Computed values

| Formula | Symmetry | System | Method | Remark | Result |
|---|---|---|---|---|---|
| Ti$_2$V$_2$Cu$_3$ | P3m1, #156 | - | PET-MAD-S 1.6 (machine-learned potential) | - | incompressibility 141 GPa |
| ScHf5Zr6 | Cmmm | - | r²SCAN | - | plasma energy ħω_p 4.27 eV; RMS Fermi velocity 3.36 ×10⁵ m/s; ρ$_{0λ}$ product 9.91 ×10⁻¹⁶ Ω m²; plasma frequency along the direction where it is lowest 4.22 eV; largest principal plasma frequency 4.35 eV; ρλ product along the best axis 9.46 ×10⁻¹⁶ Ω m² |
| YO | Pmmn, #59 | - | r²SCAN | - | Y 4d orbital occupancy per atom 1.5; centroid of the occupied Y 4d PDOS (E$_{VBM}$ = 0) -3.97 eV; O 2p orbital occupancy per atom 4.9; centroid of the occupied O 2p PDOS (E$_{VBM}$ = 0) -5.56 eV |
| BaPtZn | P63/mmc | - | r²SCAN | - | σ$_{abs}$/V for a small spherical nanoparticle in water at λ = 400–700 nm 20 μm²/μm³; σ$_{abs}$/V for a small spherical nanoparticle in water at λ = 700–1350 nm 8.0 μm²/μm³ |
| CrSiF6 | P-1 | at 600 K | r²SCAN+U | - | phonon thermal conductivity in the a direction inside one 100 nm grain 2.0 W/(m·K); b-axis lattice thermal conductivity of a single 100 nm grain 1.7 W/(m·K); κ$_L$ along c in a single 100 nm grain 2.6 W/(m·K) |
| Nb2AsP | Pc | +5.4% shear strain between [100] and [010] | GGA-PBEsol | - | wavenumber of the lowest-lying optical phonon at the Brillouin zone centre (negative if imaginary) 135.0 cm^-1 |
| LaMgCoAl$_2$ | P4/mmm, #123 | - | r²SCAN | - | interband part of Im ε(ω) at a photon energy of 0.5 eV 26; interband part of Im ε(ω) at a photon energy of 0.75 eV 24; interband part of Im ε(ω) at a photon energy of 1 eV 23; interband part of Im ε(ω) at a photon energy of 1.25 eV 21; interband part of Im ε(ω) at a photon energy of 1.5 eV 19; interband part of Im ε(ω) at a photon energy of 2 eV 20 |
| Cs$_2$MnAlTe$_4$ | Fddd, #70 | - | r²SCAN+rVV10 | - | unsigned on-site spin magnetic moment (Mn, w/ SOC) 3.97 μB |
| amorphous Ga0.6Nb0.4O1.9 on 4H-SiC | - | - | r²SCAN | a learned potential made the glass | mass density of the insulator 4.252 g cm⁻³; gate dielectric optical permittivity ε$_{opt}$ 3.508 |
| YRh$_2$Ga | P4/mmm, #123 | - | r²SCAN | - | (ρλ)_max (worst transport axis) 38.6 ×10⁻¹⁶ Ω m² |
| Tl$_2$SiS$_3$ | P$\bar{1}$, #2 | positive charge carriers (holes) | r²SCAN+SOC | - | maximum power factor divided by relaxation time at room temperature 14 ×10¹⁰ W/(m K² s); maximum power factor divided by relaxation time at 600 K 31 ×10¹⁰ W/(m K² s); maximum power factor divided by relaxation time at 900 K 44 ×10¹⁰ W/(m K² s) |
| MAX-phase Ti$_2$GeC(10$\bar{1}$0) | - | Ge (out of Ti$_2$Ge) termination above 2 Ti (out of Ti$_2$Ge) and 2 C | r²SCAN | - | vertical relaxation of surface germanium (negative towards the centre of the slab) -0.08 Å |
| SrRh4Sn6 | I-42m | - | r²SCAN | - | PDOS(E$_F$) of strontium 4d orbitals per eV per atom of Sr 0.15; PDOS(E$_F$) of rhodium 4d orbitals per eV per atom of Rh 0.34; PDOS(E$_F$) of tin 5s orbitals per eV per atom of Sn 0.023; PDOS(E$_F$) of tin 5p orbitals per eV per atom of Sn 0.20 |
| Ba2Pt3Sn4Ge | P-4m2 | - | r²SCAN | - | (ρλ)_max (worst transport axis) 52.9 ×10⁻¹⁶ Ω m² |
| Ti2Te | Pnnm | - | r²SCAN | - | total DOS at the Fermi energy calculated with SOC 0.64 per eV per atom |
| amorphous Si92Zr8 oxynitride with 17% N | - | - | r²SCAN+rVV10 | a learned potential made the glass | Born effective charge averaged over N atoms -2.09 e; Born effective charge averaged over O atoms -1.77 e; Born effective charge averaged over Si atoms 3.30 e; Born effective charge averaged over Zr atoms 4.26 e |
| HgCdSeS | R3m | electrons | r²SCAN+SOC | The undoped crystal's own electrons and holes change the coefficient by 10 μV/K or more up to 10¹⁸ per cm³ at 600 K and up to 10¹⁹ at 900 K, and the second set's often at heavier doping and lower temperature too. Those values hang on the gap, and on giving electrons and holes the same relaxation time. r2SCAN usually makes a gap too narrow. HSE06 gives these bands a gap of 0.58 eV | maximum S²σ/τ at 600 K for abs(S) ≥ 100 μV/K 2.1 ×10¹⁰ W/(m K² s); maximum S²σ/τ at 900 K for abs(S) ≥ 100 μV/K 4.1 ×10¹⁰ W/(m K² s) |
| Cs3MnCl7 | P4/mbm | - | r²SCAN+U+rVV10 shifted to the HSE06 gap | - | n$_∞$ 1.90; ion-clamped dielectric constant 3.59; refractive index at 589 nm 2.05; long-wavelength Δn 0.027; Δn at 589 nm 0.003; optical absorption edge at 1 μm⁻¹ (direct transitions only) 1.97 eV |
| YCuMo$_2$O$_8$ | P1, #1 | - | r²SCAN | - | incompressibility 92 GPa |
| KCuSe | Cmcm, #63 | - | N12 | - | average ε$_∞$ 3.552; directionally averaged long-wavelength refractive index 1.885 |
| C$_8$H$_{14}$CaN$_4$O$_8$S$_2$ | P$\bar{1}$, #2 | - | HSE | - | computed smallest direct gap 4.17 eV; computed fundamental gap including spin–orbit effects 4.12 eV |
| KRh$_2$As$_2$ | I4/mmm, #139 | - | r²SCAN | - | plasma energy ħω_p 3.40 eV; RMS Fermi velocity 5.73 ×10⁵ m/s; ρ$_{0λ}$ product 24.9 ×10⁻¹⁶ Ω m²; plasma frequency along the direction where it is lowest 1.38 eV; largest principal plasma frequency 4.05 eV; ρλ product along the best axis 17.6 ×10⁻¹⁶ Ω m² |
| Zr$_2$CN | C2/c, #15 | - | r²SCAN | - | σ$_{abs}$/V for a small spherical nanoparticle in water at λ = 400–700 nm 24 μm²/μm³; σ$_{abs}$/V for a small spherical nanoparticle in water at λ = 700–1350 nm 12 μm²/μm³ |
| PbPd2Pa2S6 | P-1 | - | HSE | - | computed smallest direct gap 1.66 eV; computed fundamental gap including spin–orbit effects 1.43 eV; computed min. direct gap (incl. SOC) 1.50 eV |